DFT results

Crystal & Symmetry & Theory & Result \\
\hline
Ag1 O11 P3 V2 & C2/c, monoclinic & r²SCAN+U & mean net atomic charge of Ag from Bader analysis 0.77 e; mean net atomic charge of V from Bader analysis 2.06 e; mean net atomic charge of P from Bader analysis 3.89 e; mean net atomic charge of O from Bader analysis -1.50 e \\
Al1 Mg3 Y4 & R$\bar{3}$m, rhombohedral & r²SCAN & mean net atomic charge of Y from Bader analysis 1.13 e; mean net atomic charge of Mg from Bader analysis -0.66 e; mean net atomic charge of Al from Bader analysis -2.56 e \\
Ba3 In2 Rh3 & Pnma, orthorhombic & r²SCAN & mean net atomic charge of Ba from Bader analysis 1.14 e; mean net atomic charge of Rh from Bader analysis -1.17 e; mean net atomic charge of In from Bader analysis 0.05 e \\
Cs2 Mn1 O4 Si1 & Cmc2$_{1}$, orthorhombic & r²SCAN+U & mean net atomic charge of Cs from Bader analysis 0.85 e; mean net atomic charge of Mn from Bader analysis 1.45 e; mean net atomic charge of Si from Bader analysis 3.29 e; mean net atomic charge of O from Bader analysis -1.61 e \\
Se2 Ti3 & I4/mmm, tetragonal & r²SCAN+rVV10 & mean net atomic charge of Ti from Bader analysis 0.79 e; mean net atomic charge of Se from Bader analysis -1.19 e \\
Li1 O8 U3 & Amm2, orthorhombic & r²SCAN+U & mean net atomic charge of Li from Bader analysis 0.90 e; mean net atomic charge of U from Bader analysis 2.91 e; mean net atomic charge of O from Bader analysis -1.20 e \\
F12 Pd4 Sr1 & Im$\bar{3}$, cubic & r²SCAN & mean net atomic charge of Sr from Bader analysis 1.74 e; mean net atomic charge of Pd from Bader analysis 1.49 e; mean net atomic charge of F from Bader analysis -0.64 e \\
K4NaAuP2 & P63/mmc & r²SCAN+rVV10 & mean net atomic charge of K from Bader analysis 0.72 e; mean net atomic charge of Na from Bader analysis 0.82 e; mean net atomic charge of Au from Bader analysis -0.88 e; mean net atomic charge of P from Bader analysis -1.41 e \\
Br1 F1 I1 U1 & R3m, rhombohedral & r²SCAN+rVV10 & mean net atomic charge of U from Bader analysis 2.10 e; mean net atomic charge of I from Bader analysis -0.60 e; mean net atomic charge of Br from Bader analysis -0.67 e; mean net atomic charge of F from Bader analysis -0.83 e \\
Ba1 Ni1 Pd1 Sb2 & I$\bar{4}$m2, tetragonal & r²SCAN & mean net atomic charge of Ba from Bader analysis 1.29 e; mean net atomic charge of Ni from Bader analysis -0.17 e; mean net atomic charge of Pd from Bader analysis -0.59 e; mean net atomic charge of Sb from Bader analysis -0.27 e \\
La6Mg4Pd13 & Im-3m & r²SCAN & mean net atomic charge of La from Bader analysis 1.45 e; mean net atomic charge of Mg from Bader analysis 1.38 e; mean net atomic charge of Pd from Bader analysis -1.09 e \\
Cl2 S2 V1 & C2/m, monoclinic & r²SCAN+rVV10 & mean net atomic charge of V from Bader analysis 1.65 e; mean net atomic charge of S from Bader analysis -0.25 e; mean net atomic charge of Cl from Bader analysis -0.58 e \\